Crystal; Space group; Functional; Remark; Total magnetic moment [μB per formula unit]
K2MgCrF6; #139; r2SCAN+U; the magnetic order is undecided; 4.0
RbWO3; #227; r2SCAN+rVV10; -; 1.0